Computed values

B-Ta2O5, Ti_{i}
functional: r2SCAN with HSE06 band edges
number of unpaired electrons per defect of charge +4: 0.00
number of unpaired electrons per defect of charge +3: 1

orthorhombic MgCrO4 (Cmcm), O_{i}
functional: r2SCAN with HSE06 band edges
number of unpaired electrons per defect of charge +1: 1
number of unpaired electrons per defect of charge 0: 0.00

monoclinic SrV2O6 (C2/m), W_{V}
functional: r2SCAN with HSE06 band edges
remark: further charges may be stable; The perfect crystal gains by a distortion that a defect or a carrier set off in another calculation, so it is probably unstable at 0 K, and these numbers are for the undistorted form
number of unpaired electrons per defect of charge +1: 0.00
number of unpaired electrons per defect of charge 0: 1

rock salt PbTe, Pb_{Te}
functional: r2SCAN+rVV10 with HSE06 band edges
number of unpaired electrons per defect of charge +4: 0.00
number of unpaired electrons per defect of charge +2: 0.00
number of unpaired electrons per defect of charge +1: 3
number of unpaired electrons per defect of charge -1: 1
number of unpaired electrons per defect of charge -2: 0.00

CuAl3As2Se2 (P-4m2), Fe on Cu's site
functional: r2SCAN with HSE06 band edges
number of unpaired electrons per defect of charge +1: 4
number of unpaired electrons per defect of charge 0: 3

orthorhombic MgSeO4 (Pnma), Al_{Mg}
functional: r2SCAN with HSE06 band edges
number of unpaired electrons per defect of charge +1: 0.00
number of unpaired electrons per defect of charge 0: 1
number of unpaired electrons per defect of charge -1: 0.00
number of unpaired electrons per defect of charge -2: 1
number of unpaired electrons per defect of charge -3: 0.00

orthorhombic Mg2GeSiN4 (Pmn2_1), V_{Si}
functional: r2SCAN with HSE06 band edges
remark: further charges may be stable
number of unpaired electrons per defect of charge +4: 0.00
number of unpaired electrons per defect of charge +3: 1
number of unpaired electrons per defect of charge +2: 0.00
number of unpaired electrons per defect of charge +1: 1
number of unpaired electrons per defect of charge 0: 0.00
number of unpaired electrons per defect of charge -1: 1

rhombohedral ordered In0.5Al0.5Sb (R3m), Al_{i}
functional: r2SCAN+rVV10 with HSE06 band edges
remark: further charges may be stable
number of unpaired electrons per defect of charge +2: 1
number of unpaired electrons per defect of charge +1: 0.00

hexagonal Y3CuGeSe7 (P6_3), V_{Cu}
functional: r2SCAN with HSE06 band edges
number of unpaired electrons per defect of charge +1: 0.00
number of unpaired electrons per defect of charge 0: 1
number of unpaired electrons per defect of charge -1: 0.00

trigonal MoSeS (P-3m1), Re_{Mo}
functional: r2SCAN+rVV10 with HSE06 band edges
number of unpaired electrons per defect of charge +1: 0.00
number of unpaired electrons per defect of charge 0: 1
number of unpaired electrons per defect of charge -1: 0.00

alpha-Li3BO3, N_{O}, 4e Wyckoff site, (x, y, z) = (0.14, 0.17, 0.72)
functional: r2SCAN with HSE06 band edges
number of unpaired electrons per defect of charge 0: 1
number of unpaired electrons per defect of charge -1: 0.00

monoclinic BeSiAsP (Cc), O_{As}
functional: r2SCAN with HSE06 band edges
number of unpaired electrons per defect of charge +1: 0.00
number of unpaired electrons per defect of charge 0: 1
number of unpaired electrons per defect of charge -1: 0.00